Simulation summary

At the r2SCAN+rVV10 level, Mg2KPCl2 [P-3m1] shows a unit-cell volume of 154.0 Å³ and a number of formula units Z of 1.
At the HSE06 level, SnBePSb [Cc] shows a unit-cell volume of 374.5 Å³, a number of formula units Z of 4 and a volume per atom of 23.41 Å³.
According to PET-OMat-S (machine-learned potential), PdCd2Ba [Cmcm] has a unit-cell volume (16 atoms) of 438.7 Å³.
According to PBEsol, Zn2CdMgO4 [Amm2] has a unit-cell volume (16 atoms) of 214.4 Å³ and a volume per atom of 13.40 Å³.
According to r2SCAN+rVV10, Ba2ZnGeSb [Pbcm] has a unit-cell volume (20 atoms) of 667.0 Å³.
According to PET-MAD-S 1.6 (machine-learned potential), Mg2PbSn2Se2Te3 [Immm] has a unit-cell volume of 571.0 Å³ and a number of atoms in the cell of 20.
According to r2SCAN, PtHf6C4 [Cmcm] has a unit-cell volume of 641.5 Å³ and a number of atoms in the cell of 44.
According to MACE-MPA-0 (machine-learned potential), alpha-quartz GeO2 [P3221] has a unit-cell volume of 129.3 Å³ and a number of atoms in the cell of 9.
According to rev-vdW-DF2, SnZnTe2 [R3m] has a unit-cell volume (hexagonal axes, Z = 3) of 397.5 Å³.
According to HISS, SnFeMnV [F-43m] has a unit-cell volume of 202.7 Å³ and a number of atoms in the cell of 16.
According to PBE, In2MgN2 [R-3m] has a unit-cell volume (hexagonal axes) of 224.5 Å³, a number of atoms in the cell of 15 and a volume per atom of 14.97 Å³.
According to PBEsol, Sn8CuSrBa6O24 [Amm2] has a unit-cell volume (Z = 2) of 1114 Å³.
At the PET-OMat-S (machine-learned potential) level, HgNaAs [P4/nmm] shows a unit-cell volume (6 atoms) of 149.9 Å³.
At the r2SCAN level, CrTi10Sb5 [I422] shows a unit-cell volume of 581.4 Å³ and a number of formula units Z of 2.
According to PET-OMAD-S+D3(BJ) (machine-learned potential), Sb8SeSTe10 [P-1] has a unit-cell volume of 571.9 Å³ and a number of formula units Z of 1.
At the PET-MAD-S 1.6 (machine-learned potential) level, Au2Cu [C2/c] shows a unit-cell volume (12 atoms) of 190.3 Å³.